Computed values

Ta₁₂P₇ (P-6) | r2SCAN | average Bader volume of Ta 14.5 Å³ | average Bader volume of P 17.2 Å³
KNa₂BN₂ (I4/mmm) | r2SCAN | average Bader volume of K 20.5 Å³ | average Bader volume of Na 9.0 Å³ | average Bader volume of B 3.4 Å³ | average Bader volume of N 24.5 Å³